Simulation summary

r2SCAN meta-GGA run on NaBaCaGaS₄ (I-4) finished: magnetization M = 0.00 Bohr magnetons per atom
r2SCAN meta-GGA run on La2Rh3CuSn4 (P-4m2) finished: imaginary part of the interband dielectric function at 0.5 eV = 71, imaginary part of the interband dielectric function at 0.75 eV = 41, imaginary part of the interband dielectric function at 1 eV = 28, imaginary part of the interband dielectric function at 1.25 eV = 18, imaginary part of the interband dielectric function at 1.5 eV = 14, imaginary part of the interband dielectric function at 2 eV = 12
DFT (PBEsol) run on TiFe₃C (Pm-3m) finished: shear modulus G = 179 GPa, modulus of elasticity in tension = 443 GPa
r2SCAN meta-GGA run on Zr₁₀GaSb₆ (P-31m) finished: imaginary part of the interband dielectric function at 0.5 eV = 73, imaginary part of the interband dielectric function at 0.75 eV = 44, imaginary part of the interband dielectric function at 1 eV = 38, imaginary part of the interband dielectric function at 1.25 eV = 28, imaginary part of the interband dielectric function at 1.5 eV = 24, imaginary part of the interband dielectric function at 2 eV = 18
r2SCAN+rVV10 run on melt-quenched amorphous Te-Se-Ge-As (29 at.% Se, 15 at.% Ge and 10 at.% As, balance Te) (remark: a learned potential made the glass; this method failed its lab check; its conductivities tend to be low) finished: AF thermal conductivity at 100 K = 0.117 W/m-K, AF thermal conductivity at 150 K = 0.121 W/m-K, AF thermal conductivity at 200 K = 0.123 W/m-K, AF thermal conductivity at 250 K = 0.124 W/m-K, AF thermal conductivity at 400 K = 0.125 W/m-K, AF thermal conductivity at 500 K = 0.125 W/m-K
r2SCAN meta-GGA run on MgNiRuGa (Pmmm) finished: B0 = 159 GPa
r2SCAN+U+rVV10 run on Rb3Cd2CrCl9 (C2/m) finished: formation energy = -1.74 eV atom⁻¹
PET-OMAD-S+D3(BJ) (machine-learned potential) run on C₄H₁₁NO₂Te (Pmn2₁), at 1.5 GPa finished: V/N = 8.0 A^3/atom
DFT (PBEsol) run on TaW (Cmme) finished: electron-phonon coupling strength λ = 0.380, electron mean free path λ (300 K) = 10.41 nm
HSE06 hybrid DFT run on Te4O9 (R-3) finished: calculated smallest direct gap = 3.76 eV, calculated fundamental gap including spin–orbit effects = 3.56 eV
r2SCAN-L run on Y₃IrPdAgIn₃ (P3), Sn(In) center, on 1 of 9 sublattice sites finished: density of states within about 0.4 eV of the Fermi energy = 0.512 states/eV per atom
r2SCAN meta-GGA run on GaSi₃C₃N (Pm) finished: E_above_hull = 43 meV per atom, cohesion energy = 5.97 eV atom⁻¹, density ρ = 4.03 g/cm³
DFT (PBEsol) run on BeZnSe₂ (Cm), uniaxially strained by -0.8% along [010] finished: hole eff. mass (directional harmonic avg.) = 0.336 m_0, total energy per atom referenced to zero strain = 0.432 meV per atom, tension-positive uniaxial stress = -0.818 GPa
r2SCAN meta-GGA run on Zr₂Te (001) (Pnma), Te-terminated, with 2 Zr beneath finished: E_vac − EF = 3.66 eV
r2SCAN meta-GGA run on TiAu2Zn (P4/mmm) finished: magnetization M = 0.27 Bohr magnetons per atom
r2SCAN meta-GGA run on Pt₆InGa (P4/mmm) finished: mean atoms-in-molecules (AIM) charge on Pt = -0.36 e, mean atoms-in-molecules (AIM) charge on In = 1.14 e, mean atoms-in-molecules (AIM) charge on Ga = 1.00 e